- Ba2ScZrSe6 (space group Fm-3m): r2SCAN+rVV10 Ba 5p PDOS per atom integrated over occupied states 6.0, normalized first moment of the occupied Ba 5p projected density of states about E_F -13.20 eV, Sc 3d PDOS per atom integrated over occupied states 1.8, Zr 4d PDOS per atom integrated over occupied states 2.8, Se 4p PDOS per atom integrated over occupied states 4.9, normalized first moment of the occupied Se 4p projected density of states about E_F -2.08 eV
- Zr2NbSn (space group P4/mmm): r²SCAN Zr 4d PDOS per atom integrated over occupied states 3.1, normalized first moment of the occupied Zr 4d projected density of states about E_F -1.51 eV, Nb 4d PDOS per atom integrated over occupied states 4.3, normalized first moment of the occupied Nb 4d projected density of states about E_F -1.17 eV, Sn 5s PDOS per atom integrated over occupied states 1.3, normalized first moment of the occupied Sn 5s projected density of states about E_F -7.93 eV
- Ra2La4CuPtO10 (space group Cmmm): r2SCAN+U Pt 5d PDOS per atom integrated over occupied states 8.3, platinum 5d band centre (filled states only, valence band top at zero) -2.47 eV, O 2p PDOS per atom integrated over occupied states 4.9, oxygen 2p band centre (filled states only, valence band top at zero) -2.59 eV
- Rb3AcU2Te6 (space group C2/m): r2SCAN+rVV10 U 5f PDOS per atom integrated over occupied states 3.2, uranium 5f band centre (filled states only, valence band top at zero) -0.18 eV, Te 5s PDOS per atom integrated over occupied states 1.7, tellurium 5s band centre (filled states only, valence band top at zero) -10.99 eV, Te 5p PDOS per atom integrated over occupied states 4.7, tellurium 5p band centre (filled states only, valence band top at zero) -2.64 eV
- Y2CoNiGa4 (space group Amm2): r²SCAN Ga 4s PDOS per atom integrated over occupied states 1.1, normalized first moment of the occupied Ga 4s projected density of states about E_F -6.61 eV, Ga 4p PDOS per atom integrated over occupied states 2.3, normalized first moment of the occupied Ga 4p projected density of states about E_F -2.90 eV
- LaBi2Cu2O4S2 (space group I4/mmm): r2SCAN+rVV10 La 5d PDOS per atom integrated over occupied states 1.1, normalized first moment of the occupied La 5d projected density of states about E_F -3.77 eV, La 4f PDOS per atom integrated over occupied states 0.2, normalized first moment of the occupied La 4f projected density of states about E_F -2.52 eV, Bi 6s PDOS per atom integrated over occupied states 1.7, normalized first moment of the occupied Bi 6s projected density of states about E_F -9.32 eV
- Ca4SiN4 (space group P21/c): r²SCAN Si 3p PDOS per atom integrated over occupied states 1.1, silicon 3p band centre (filled states only, valence band top at zero) -3.15 eV, N 2p PDOS per atom integrated over occupied states 4.7, nitrogen 2p band centre (filled states only, valence band top at zero) -1.52 eV
- CuAu6Al3 (space group P2_1/m): r²SCAN Cu 3d PDOS per atom integrated over occupied states 9.8, normalized first moment of the occupied Cu 3d projected density of states about E_F -2.77 eV, Au 5d PDOS per atom integrated over occupied states 9.7, normalized first moment of the occupied Au 5d projected density of states about E_F -5.11 eV, Al 3p PDOS per atom integrated over occupied states 2.4, normalized first moment of the occupied Al 3p projected density of states about E_F -4.14 eV
- Sr6Sn2ON (space group Fm-3m): r2SCAN+rVV10 N 2p PDOS per atom integrated over occupied states 4.9, normalized first moment of the occupied N 2p projected density of states about E_F -1.00 eV
- CaBi2TiO6 (space group R3): r²SCAN O 2p PDOS per atom integrated over occupied states 5.0, oxygen 2p band centre (filled states only, valence band top at zero) -2.38 eV
- TlHg3Sb2Br3 (space group Pbcm): r2SCAN+rVV10 Tl 6s PDOS per atom integrated over occupied states 2.0, thallium 6s band centre (filled states only, valence band top at zero) -4.13 eV, Tl 6p PDOS per atom integrated over occupied states 0.9, Hg 5d PDOS per atom integrated over occupied states 9.9, mercury 5d band centre (filled states only, valence band top at zero) -6.47 eV, Sb 5s PDOS per atom integrated over occupied states 1.7
- Cu2RuO5 (space group P4mm): r2SCAN+rVV10 Cu 3d PDOS per atom integrated over occupied states 9.2, copper 3d band centre (filled states only, valence band top at zero) -2.43 eV, Ru 4d PDOS per atom integrated over occupied states 5.5, ruthenium 4d band centre (filled states only, valence band top at zero) -5.06 eV, O 2p PDOS per atom integrated over occupied states 4.8, oxygen 2p band centre (filled states only, valence band top at zero) -4.10 eV
- La5B2O2N4 (space group C2/m): r²SCAN O 2p PDOS per atom integrated over occupied states 4.8, normalized first moment of the occupied O 2p projected density of states about E_F -4.93 eV, N 2p PDOS per atom integrated over occupied states 3.9, normalized first moment of the occupied N 2p projected density of states about E_F -4.27 eV
- Ni5Pt6Al (space group C2/m): r²SCAN Ni 3d PDOS per atom integrated over occupied states 8.7, normalized first moment of the occupied Ni 3d projected density of states about E_F -2.04 eV, Pt 5d PDOS per atom integrated over occupied states 9.0, normalized first moment of the occupied Pt 5d projected density of states about E_F -3.76 eV, Al 3p PDOS per atom integrated over occupied states 2.4, normalized first moment of the occupied Al 3p projected density of states about E_F -4.87 eV
- FrNbO3 (space group P-1): r²SCAN Nb 4d PDOS per atom integrated over occupied states 2.6, niobium 4d band centre (filled states only, valence band top at zero) -3.04 eV, O 2p PDOS per atom integrated over occupied states 4.9, oxygen 2p band centre (filled states only, valence band top at zero) -1.77 eV
- MgNiPdF6 (space group P4_2nm): r2SCAN+U Ni 3d PDOS per atom integrated over occupied states 8.1, nickel 3d band centre (filled states only, valence band top at zero) -2.55 eV, Pd 4d PDOS per atom integrated over occupied states 8.3, palladium 4d band centre (filled states only, valence band top at zero) -1.64 eV, F 2p PDOS per atom integrated over occupied states 5.7, fluorine 2p band centre (filled states only, valence band top at zero) -4.04 eV